Calculated properties

When a silicon dopant on an aluminum site (SiAl) in amorphous Al50N50 (mean over sites, Fermi level at the valence band's top, against Si and fcc Al) is calculated with r2SCAN meta-GGA (remark: the same calculation in HSE06 failed its lab check in oxides; a learned potential made the glass), the formation energy for q = +1 is -0.76 eV, the formation energy for q = 0 is 1.53 eV and the formation energy for q = -1 is 3.51 eV.
When the chlorine interstitial (Cl_i) in amorphous O66.67Hf33.33 (mean over sites, Fermi level at the valence band's top, against Cl2 molecules) is calculated with r2SCAN meta-GGA (remark: the same calculation in HSE06 failed its lab check; a learned potential made the glass), the formation energy for q = +1 is 0.64 eV, the formation energy for q = 0 is 1.75 eV and the formation energy for q = -1 is 2.25 eV.
When Si_Zn in amorphous InGaZnO4 (site average at EF = Ev, reservoirs: elemental Si and hcp Zn metal) is calculated with r2SCAN meta-GGA (remark: the same calculation in HSE06 failed its lab check; a learned potential made the glass), the formation energy for q = +2 is -6.06 eV.
When a gold dopant on a gallium site (AuGa) in amorphous O60Ga40 (mean over sites, Fermi level at the valence band's top, against fcc Au and α-Ga) is calculated with r2SCAN meta-GGA (remark: the same calculation in HSE06 failed its lab check; a learned potential made the glass), the formation energy for q = +1 is 5.33 eV, the formation energy for q = 0 is 5.66 eV, the formation energy for q = -1 is 7.50 eV and the formation energy for q = -2 is 9.39 eV.
When Mo on Si's site in amorphous HfSiO4 (mean over sites, Fermi level at the valence band's top, against bcc Mo and Si) is calculated with r2SCAN meta-GGA (remark: the same calculation in HSE06 failed its lab check; a learned potential made the glass), the formation energy for q = +2 is 0.37 eV, the formation energy for q = +1 is 1.84 eV, the formation energy for q = 0 is 4.26 eV and the formation energy for q = -1 is 7.61 eV.
We ran r2SCAN meta-GGA on a strontium dopant on a lanthanum site (SrLa) in amorphous O63.64La18.18Si18.18 (mean over sites, Fermi level at the valence band's top, against fcc Sr and double hcp La) (remark: the same calculation in HSE06 failed its lab check; a learned potential made the glass) and found that its formation energy for q = 0 is 3.55 eV and its formation energy for q = -1 is 3.96 eV.
When the nitrogen interstitial (N_i) in amorphous O60In40 (mean over sites, Fermi level at the valence band's top, against N2 molecules) is calculated with r2SCAN meta-GGA (remark: the same calculation in HSE06 failed its lab check; a learned potential made the glass), the formation energy for q = +1 is 1.81 eV, the formation energy for q = 0 is 3.43 eV, the formation energy for q = -1 is 5.27 eV, the formation energy for q = -2 is 7.17 eV and the formation energy for q = -3 is 8.83 eV.
When an ytterbium dopant on an yttrium site (YbY) in amorphous O60Y40 (mean over sites, Fermi level at the valence band's top, against fcc Yb and hcp Y) is calculated with r2SCAN meta-GGA (remark: the same calculation in HSE06 failed its lab check; a learned potential made the glass; a lower structure may be missing), the formation energy for q = +1 is 0.89 eV.
When a titanium dopant on a lanthanum site (TiLa) in amorphous O60La20Al20 (mean over sites, Fermi level at the valence band's top, against ω-Ti and double hcp La) is calculated with r2SCAN meta-GGA (remark: the same calculation in HSE06 failed its lab check; a learned potential made the glass), the formation energy for q = +1 is -0.86 eV, the formation energy for q = 0 is 2.19 eV and the formation energy for q = -1 is 6.10 eV.
We ran r2SCAN meta-GGA on a carbon dopant on an aluminum site (CAl) in amorphous Al42.86O42.86N14.29 (mean over sites, Fermi level at the valence band's top, against graphite and fcc Al) (remark: the same calculation in HSE06 failed its lab check in oxides; a learned potential made the glass) and found that its formation energy for q = +1 is 4.63 eV, its formation energy for q = 0 is 7.46 eV and its formation energy for q = -1 is 9.22 eV.
We ran r2SCAN meta-GGA on V on Zr's site in amorphous Zr2Al2O7 (mean over sites, Fermi level at the valence band's top, against bcc V and ω-Zr) (remark: the same calculation in HSE06 failed its lab check; a learned potential made the glass) and found that its formation energy for q = +1 is 2.27 eV, its formation energy for q = 0 is 3.84 eV, its formation energy for q = -1 is 6.21 eV and its formation energy for q = -2 is 9.91 eV.
When a lanthanum dopant on an aluminum site (LaAl) in amorphous O60Al40 (mean over sites, Fermi level at the valence band's top, against double hcp La and fcc Al) is calculated with r2SCAN meta-GGA (remark: the same calculation in HSE06 failed its lab check; a learned potential made the glass), the formation energy for q = +1 is 0.67 eV, the formation energy for q = 0 is 0.50 eV and the formation energy for q = -1 is 5.12 eV.
When Si on Sn's site in amorphous SnO2 (mean over sites, Fermi level at the valence band's top, against Si and grey Sn) is calculated with r2SCAN meta-GGA (remark: the same calculation in HSE06 failed its lab check; a learned potential made the glass; only 2 of 6 sites gave a value), the formation energy for q = -2 is 1.49 eV.
When the copper interstitial (Cu_i) in amorphous O60Sr20Ti20 (mean over sites, Fermi level at the valence band's top, against fcc Cu) is calculated with r2SCAN meta-GGA (remark: the same calculation in HSE06 failed its lab check; a learned potential made the glass), the formation energy for q = +3 is -2.18 eV, the formation energy for q = +2 is -1.95 eV, the formation energy for q = +1 is -0.72 eV, the formation energy for q = 0 is 2.60 eV and the formation energy for q = -1 is 6.01 eV.
When a chlorine dopant on an oxygen site (ClO) in amorphous O63.64La18.18Hf18.18 (mean over sites, Fermi level at the valence band's top, against Cl2 molecules and O2 molecules) is calculated with HSE06 hybrid DFT (remark: this method failed its lab check; a learned potential made the glass), the formation energy for q = +1 is -1.46 eV.
When a titanium dopant on a magnesium site (TiMg) in amorphous O57.14Al28.57Mg14.29 (mean over sites, Fermi level at the valence band's top, against ω-Ti and hcp Mg) is calculated with r2SCAN meta-GGA (remark: the same calculation in HSE06 failed its lab check; a learned potential made the glass), the formation energy for q = +2 is -4.08 eV, the formation energy for q = +1 is -1.98 eV, the formation energy for q = 0 is 1.53 eV and the formation energy for q = -1 is 5.93 eV.